Computed values

Crystal	Space group	Functional	Remark	Result
Zr10FeSb5	C2	hybrid DFT (HSE06)	doubtful: the cells may be in different spin or electronic states, so their differences needn't come from the stated change	spin polarisation near the Fermi level -9.29 %
V2Ti4C3N3	P3m1	DFT (r2SCAN)	-	spin polarisation near the Fermi level 23.73 %; shear modulus (Hill average) 129.1 GPa; Young's modulus (Hill average) 333.0 GPa; elastic constant C11 493.2 GPa; elastic constant C12 154.2 GPa; elastic constant C13 105.3 GPa